Simulation summary

| Crystal | Space group | experimental value | Theory | Result |
|---|---|---|---|---|
| alpha-Cr | - | bulk modulus = 160 GPa (298 K) | PBEsol | bulk modulus K 285 GPa |
| Ca2C | Pnma | - | HSE06 | calculated energy band gap 1.6 eV |